P1 Se1 Ti1 in Immm was studied in PET-OMat-S (machine-learned potential) (remark: without LO-TO splitting), where its highest-frequency Γ mode without LO–TO splitting equals 342 cm-1.
Ca2 Rh2 Sn1 in P4/mbm was studied in r2SCAN meta-GGA, where its (ρλ)_max (worst transport axis) equals 19.0 ×10⁻¹⁶ Ω m².
Within r2SCAN meta-GGA, Ti4C2ON in R-3m is found to have a (ρλ)_max (worst transport axis) of 14.8 ×10⁻¹⁶ Ω m².
Within r2SCAN meta-GGA, Br1 O4 Tb1 W1 in P1̄ is found to have an elastic stiffness constant C44 of 12.2 GPa, an elastic stiffness constant C55 of 27.0 GPa, an elastic stiffness constant C66 of 14.4 GPa, an elastic stiffness constant C14 of -6.7 GPa, an elastic stiffness constant C15 of 8.0 GPa and an elastic stiffness constant C16 of 8.6 GPa.